DFT results

DFT-PBE run on cubic Fe20B6Sn3 (#225) finished: unit cell volume = 1269 Å³, number of atoms in the cell = 116
DFT-PBEsol run on Si3Ge (P-4m2) finished: cell volume = 83.06 Å³, number of atoms in the cell = 4
DFT-r2SCAN run on BaMnRuH6 (Cc) finished: volume of the conventional unit cell (Z = 4) = 411.5 Å³, volume per atom = 11.43 Å³
DFT-r2SCAN run on rhombohedral InAlNAs (#160) finished: unit-cell volume (hexagonal axes) = 445.8 Å³, number of formula units Z = 6, volume per atom = 18.58 Å³
DFT-r2SCAN run on monoclinic In4B (#10) finished: conventional cell volume (35 atoms) = 805.0 Å³, volume per atom = 23.00 Å³
r2SCAN+rVV10 run on cubic CdTe2 (#205) finished: volume of the conventional unit cell = 369.1 Å³, number of atoms in the cell = 12
DFT-r2SCAN run on NaHTe (P21/m) finished: unit cell volume = 144.7 Å³, number of formula units Z = 2
DFT-r2SCAN run on orthorhombic digold trioxide (Au2O3) (#43) finished: volume of the conventional unit cell (40 atoms) = 531.2 Å³, volume per atom = 13.28 Å³
DFT-r2SCAN run on cubic Ti6InSb (#200) finished: unit cell volume = 146.0 Å³, number of atoms in the cell = 8, volume per atom = 18.25 Å³
DFT-r2SCAN run on NaCu7O4 (C2/m) finished: conventional cell volume (24 atoms) = 324.2 Å³
PET-OMAD-S (machine-learned potential) run on cubic barium boride (BaB6) (#221) finished: unit cell volume (Z = 1) = 76.61 Å³
DFT-PBEsol run on orthorhombic CSi2 (#74) finished: unit cell volume = 145.4 Å³, number of atoms in the cell = 12
MACE-MPA-0 (machine-learned potential) run on hexagonal Ti2NbSi3 (#187) finished: cell volume V (Z = 1) = 91.83 Å³
DFT-r2SCAN run on pyrochlore indium digermanate finished: unit-cell volume (88 atoms) = 925.8 Å³
DFT-PBE run on BaFe2O4 (Ama2) finished: volume of the conventional unit cell = 455.0 Å³, number of atoms in the cell = 28, volume per atom = 16.25 Å³
DFT (LDA) run on trigonal CGSe (CuGaSe2) (#156) finished: volume of the unit cell (Z = 1) = 84.05 Å³